Simulation summary

crystal, space group, functional, result
Y2InB2, Cmmm, DFT (r2SCAN), volume of the conventional unit cell 183.9 Å³; number of atoms in the cell 10
Cs2AcLaSe2S2, P2/m, hybrid DFT (HSE06), volume of the conventional unit cell 287.1 Å³; number of atoms in the cell 8
MgZn₂Te₃, "I4̄m2, no. 119", r2SCAN+D4, conventional cell volume 358.7 Å³; number of atoms in the cell 12; volume per atom 29.89 Å³
Cu3Au-type MnPd₃, -, DFT-PBEsol, unit-cell volume (4 atoms) 57.26 Å³
BaGa₂B₂O₇, "R32, no. 155", hybrid DFT (HSE06), "volume of the unit cell (hexagonal axes, 36 atoms) 564.0 Å³; volume per atom 15.67 Å³"
SrYCuTe3, Pnma, r2SCAN+rVV10, volume of the unit cell 706.6 Å³; number of atoms in the cell 24
LuAlO₃, "R3c, no. 161", DFT-PBEsol, unit cell volume (hexagonal axes) 298.5 Å³; number of formula units Z 6; volume per atom 9.949 Å³
VW, Fd-3m, DFT-PBEsol, cell volume V (16 atoms) 229.3 Å³; volume per atom 14.33 Å³
SbB₅N₆, "P3m1, no. 156", r2SCAN+D3(BJ), cell volume V 130.0 Å³; number of formula units Z 1
Fe2C7O7S2, Pnma, r2SCAN+rVV10, conventional cell volume 1112 Å³; number of formula units Z 4
beta-cristobalite SiO₂, "I4̄2d, no. 122", TM, volume of the unit cell (12 atoms) 172.3 Å³
Zr₂FeIr₂CoAl₂, "P4̄m2, no. 115", DFT (r2SCAN), cell volume V (Z = 1) 119.6 Å³; volume per atom 14.95 Å³
ZnSnN₂, "P6̄m2, no. 187", PBE+D3(BJ), unit-cell volume 59.55 Å³; number of formula units Z 1; volume per atom 14.89 Å³
Mo2W5, R-3m, OFR2, unit-cell volume (hexagonal axes) 329.1 Å³; number of formula units Z 3
Ag₂Ga₃, "P3̄m1, no. 164", MACE-MPA-0 (machine-learned potential), unit cell volume 98.23 Å³; number of formula units Z 1
vacancy-ordered double perovskite Rb2WCl6, Fm-3m, DFT-PBEsol, cell volume V (Z = 4) 953.7 Å³
BiRuF₆, "R3̄, no. 148", MACE-MPA-0 (machine-learned potential), unit cell volume (hexagonal axes) 401.2 Å³; number of atoms in the cell 24
Sn₂CGe, "P4̄m2, no. 115", DFT-PBEsol, cell volume 86.60 Å³; number of formula units Z 1; volume per atom 21.65 Å³
RuPtNi₂Ge₄, "Pm, no. 6", DFT (LDA), volume of the conventional unit cell (Z = 1) 111.3 Å³
TaNbCN, "Pmm2, no. 25", PET-OMat-S (machine-learned potential), volume of the unit cell (4 atoms) 45.31 Å³
Sr₅Al₅Ge, "P6̄m2, no. 187", DFT (r2SCAN), unit cell volume (Z = 1) 308.4 Å³
Y₃Cu₂Au, "P4/mmm, no. 123", DFT-PBEsol, cell volume V (Z = 1) 125.4 Å³; volume per atom 20.89 Å³
Pa₂Pt₂Sn, "Cmmm, no. 65", DFT (r2SCAN), volume of the unit cell (10 atoms) 218.8 Å³
Sr₂Mn₄GeP₃, "P4/mmm, no. 123", DFT (r2SCAN), volume of the conventional unit cell (20 atoms) 396.4 Å³